At the r2SCAN+U+rVV10 level, tetragonal FeBa2O3Br [P4/nmm, #129] shows a total magnetization per formula unit of 0.00 Bohr magnetons.